crystal & symmetry & system & method & result \\
\hline
rhombohedral AgNi₂O₄ & #166 & - & HSE06 & calculated gap of one spin 2.24 eV \\
PbSn4Se5 & C2/m & +2.4% biaxial strain in the (001) plane, other dimensions held & GAM & calculated band gap 0.17 eV \\